crystal, symmetry, method, remark, result
PdFe, Pm-3m, DFT-r2SCAN, not the ground state, total spin moment per formula unit 3.59 μB
Zr2Pd3GaSb, R3m, DFT-r2SCAN, -, net magnetic moment 0.00 μB per formula unit
MnRuAs, Pnma, DFT-r2SCAN, -, total spin moment 0.00 μB/formula unit
RbCrI3, P-1, r2SCAN+U+rVV10, -, total spin moment 0.00 μB/formula unit